Computed values

Fe3Al2B2 [#65]
functional: PBEsol+DMFT
Sommerfeld coefficient γ: 33.285 mJ/(mol K²)

LaCo3Pd2 [#65], uniaxial strain ε = -2% along [010]
functional: PBEsol+DMFT
Sommerfeld coefficient γ: 153.84 mJ/(mol K²)

CrWB4 [P6/mmm]
functional: PBEsol+DMFT
Sommerfeld coefficient γ: 25.716 mJ/(mol K²)

MgVGe [#129]
functional: PBEsol+DMFT
Sommerfeld coefficient γ: 4.608 mJ/(mol K²)

ZnNi5 [#65]
functional: PBEsol+DMFT
Sommerfeld coefficient γ: 67.32 mJ/(mol K²)

TiNb2TaC4 [#10], +3.6% shear, axes [100] and [010]
functional: PBEsol+DMFT
Sommerfeld coefficient γ: 7.336 mJ/(mol K²)

(100)-oriented HfNb4N5 surface [#87], 3.5 Å thick film
functional: PBEsol+DMFT
Sommerfeld coefficient γ: 7.62 mJ/(mol K²)

gamma-FeSi2, +3% shear, axes [110] and [001]
functional: PBEsol+DMFT
Sommerfeld coefficient γ: 9.408 mJ/(mol K²)